Formula, Symmetry, Theory, Band gap pressure coefficient [meV/GPa], Computed change in band gap per unit volumetric strain [eV], Computed direct-gap volume deformation potential aV [eV], K [GPa]
hexahydroborite (Ca[B(OH)4]2·2H2O), -, r2SCAN+rVV10, 105, -3.99, -3.99, 38.0
C10H10BrClN2OS, P-1, r2SCAN+rVV10, -117, 1.48, 1.38, 12.6
K2ThSnTe4, P2/m, r2SCAN+rVV10, -113, 3.30, 2.82, 29.1
LaYCu2O2Se2, P4mm, r2SCAN, 51.7, -4.35, -4.35, 84.0